Calculations on cubic ErAs(100)/tetragonal Ni3P(110) with r2SCAN+rVV10 yield a work of separation per unit area of 1.98 J/m2, a shortest nearest-neighbor distance across the interface of 2.32 Å and a work function of ErAs minus that of Ni3P of -0.80 eV.
Calculations on non-crystalline Ti15Ta11.1Al6.5O67.4 with DFT (r2SCAN) (remark: a learned potential made the glass) yield a DC dielectric constant of 19.193.
With DFT (r2SCAN), we obtain for the 155Gd Mössbauer spectrum of GdMo5O8 in P21/c a gadolinium isomer shift δIS (rel. to source in SmPd3 matrix) of 0.63 mm/s, a signed quadrupole coupling constant (QCC) of Gd of -6.44 mm/s, a gadolinium electric field gradient (Vzz) of -14.6 ×10²¹ V/m² and a ηQ(Gd) of 0.69.
With r2SCAN+rVV10, we obtain for In4Se2S3 in C2/m a transparency bandwidth above the lowest plasmon energy of 0.57 eV, a spectral width of the hyperbolic region of 0.00 eV, a C* (CIE L*C*h) of 17, a CIELAB L* of 51, a red–green coordinate a* of -5 and a CIELAB b* of -16.
With DFT (r2SCAN), we obtain for ZnPaF6 in #225 a fully spin-polarised energy range at the top of the valence band of 4.41 eV and an opposite-spin CBM relative to the overall CBM of 0.32 eV.
With DFT (r2SCAN), we obtain for La2Ag2O2TeSe in P4mm a one-dimensional r.m.s. amplitude of vibration of silver atoms at 298 K of 0.141 Å, a one-dimensional r.m.s. amplitude of vibration of lanthanum atoms at 298 K of 0.080 Å, a one-dimensional r.m.s. amplitude of vibration of oxygen atoms at 298 K of 0.089 Å, a one-dimensional r.m.s. amplitude of vibration of tellurium atoms at 298 K of 0.098 Å and a one-dimensional r.m.s. amplitude of vibration of selenium atoms at 298 K of 0.101 Å.
With DFT (r2SCAN), we obtain for Ca2Os3B5 in #5 an E_form of -0.4 eV atom⁻¹.
Calculations on the (211) surface of LaAg2In in Fm-3m with DFT (r2SCAN) yield a surface formation energy of 1.0 J/m2.